{"formula": "ScAgP2O7", "sg": "#5", "case": "substitutional Si impurity at the P site, substituted fraction x = 1/6", "xc": "AM05", "net spin magnetisation per cell [Bohr magnetons]": 0.986, "largest atomic spin magnetic moment [Bohr magnetons]": 0.221}
{"formula": "Fe2Co5Ni", "sg": "I4/mmm", "case": "neutral Ni-on-Co antisite (next to 8 Co and 4 Fe), 32-atom cell", "xc": "r2SCAN meta-GGA", "net spin magnetisation per cell [Bohr magnetons]": 59.73, "largest atomic spin magnetic moment [Bohr magnetons]": 2.924}
{"formula": "Mg2BiPO6", "sg": "Cmcm", "case": "Ge substituting for P, 1 in 4", "xc": "optB88-vdW", "net spin magnetisation per cell [Bohr magnetons]": 1, "largest atomic spin magnetic moment [Bohr magnetons]": 0.512}
{"formula": "Al5N3O3", "sg": "#25", "case": "substitutional P impurity at the O site (2-fold site), substituted fraction x = 1/12", "xc": "r2SCAN meta-GGA", "net spin magnetisation per cell [Bohr magnetons]": 1, "largest atomic spin magnetic moment [Bohr magnetons]": 0.430}
{"formula": "KFeFCl2", "sg": "#123", "case": "substitutional Ba impurity at the K site, substituted fraction x = 1/6", "xc": "r2SCAN meta-GGA", "remark": "doubtful", "net spin magnetisation per cell [Bohr magnetons]": 0.000, "largest atomic spin magnetic moment [Bohr magnetons]": 3.418}
{"formula": "Ga5AlNP5", "sg": "#6", "case": "neutral vacant P site (site 5 of 5), 24-atom simulation cell", "xc": "DD-r2SCANH", "remark": "doubtful", "net spin magnetisation per cell [Bohr magnetons]": 0.250, "largest atomic spin magnetic moment [Bohr magnetons]": 0.046}
{"formula": "yttrium orthoaluminate perovskite", "case": "substitutional Ti impurity at the Al site, substituted fraction x = 1/8", "xc": "DFT (PBEsol)", "net spin magnetisation per cell [Bohr magnetons]": 1, "largest atomic spin magnetic moment [Bohr magnetons]": 0.624}
{"formula": "In5GaAlP7", "sg": "#160", "case": "neutral Al antisite on the P site (site 3 of 7), 42-atom simulation cell", "xc": "r2SCAN meta-GGA", "remark": "doubtful", "net spin magnetisation per cell [Bohr magnetons]": 0.249, "largest atomic spin magnetic moment [Bohr magnetons]": 0.035}
{"formula": "CuFe4NiO8", "sg": "C2/m", "case": "Mn substituting for Fe (4-fold site), 12.5% Mn", "xc": "r2SCAN meta-GGA", "remark": "doubtful", "net spin magnetisation per cell [Bohr magnetons]": 40.99, "largest atomic spin magnetic moment [Bohr magnetons]": 4.074}
{"formula": "La2GaN3", "sg": "C2/c", "case": "Zn substituting for Ga, 1 in 4", "xc": "r2SCAN+D3(BJ)-ATM", "net spin magnetisation per cell [Bohr magnetons]": 0.994, "largest atomic spin magnetic moment [Bohr magnetons]": 0.260}
{"formula": "Na2Ti3O7-type lithium trititanate", "case": "substitutional In impurity at the Ti site (site 3 of 3), substituted fraction x = 1/12", "xc": "r2SCAN meta-GGA", "net spin magnetisation per cell [Bohr magnetons]": 1, "largest atomic spin magnetic moment [Bohr magnetons]": 0.697}
{"formula": "Zn6SSe5", "sg": "#25", "case": "substitutional Fe impurity at the Zn site (site 3 of 4), substituted fraction x = 1/24", "xc": "r2SCAN meta-GGA", "net spin magnetisation per cell [Bohr magnetons]": 4, "largest atomic spin magnetic moment [Bohr magnetons]": 3.430}
{"formula": "Mo2S2SeTe", "case": "P substituting for Se in a sheet, 1 in 6", "xc": "DFT-LDA", "net spin magnetisation per cell [Bohr magnetons]": 0.991, "largest atomic spin magnetic moment [Bohr magnetons]": 0.352}
{"formula": "wurtz-stannite Cu2HgSiS4", "case": "substitutional Tl impurity at the Hg site, substituted fraction x = 1/4", "xc": "DFT-LDA", "remark": "doubtful", "net spin magnetisation per cell [Bohr magnetons]": 0.332, "largest atomic spin magnetic moment [Bohr magnetons]": 0.047}
{"formula": "ordered Ga0.625Al0.375Te0.125Se0.875", "sg": "#156", "case": "substitutional Br impurity at the Se site (site 3 of 7), substituted fraction x = 1/21", "xc": "rVV10", "remark": "doubtful", "net spin magnetisation per cell [Bohr magnetons]": 0.500, "largest atomic spin magnetic moment [Bohr magnetons]": 0.029}
{"formula": "Co3PdNi", "sg": "#160", "case": "substitutional Fe impurity at the Co site (next to 9 Co and 3 Ni), doped with 16.7% iron", "xc": "rev-vdW-DF2", "remark": "doubtful: differences from other cells or methods may come from unequal k-meshes, smearings or other settings", "net spin magnetisation per cell [Bohr magnetons]": 12.7}
{"formula": "SrBi2O4", "sg": "#166", "case": "substitutional Pb impurity at the Bi site, substituted fraction x = 1/8", "xc": "rVV10", "remark": "doubtful: the moment doesn't fit the electron count, so bands are partly filled on this k-mesh", "net spin magnetisation per cell [Bohr magnetons]": 0.556, "largest atomic spin magnetic moment [Bohr magnetons]": 0.112}
{"formula": "In4Al3As6Sb", "sg": "#8", "case": "substitutional Pb impurity at the In site (site 1 of 4), substituted fraction x = 1/12", "xc": "TASK", "remark": "doubtful", "net spin magnetisation per cell [Bohr magnetons]": 0.250, "largest atomic spin magnetic moment [Bohr magnetons]": 0.026}
{"formula": "RbTlCdSe2", "sg": "#12", "case": "substitutional P impurity at the Se site (3-fold site), substituted fraction x = 1/12", "xc": "r2SCAN meta-GGA", "net spin magnetisation per cell [Bohr magnetons]": 1, "largest atomic spin magnetic moment [Bohr magnetons]": 0.379}